Calculations on HfSnSe2Te2 [P3m1] with optB88-vdW yield a cell volume V of 180.5 Å³ and a number of atoms in the cell of 6.
Calculations on Chevrel-phase Mo₆NaSe₈ with LDA yield a conventional cell volume (hexagonal axes) of 882.4 Å³ and a number of formula units Z of 3.
With r²SCAN, we obtain for Heusler Ni₂LiGe a cell volume V (Z = 4) of 177.1 Å³.
Calculations on Zn₂BaSiGe [Imm2, #44] with r²SCAN yield a volume of the conventional unit cell of 212.5 Å³ and a number of atoms in the cell of 10.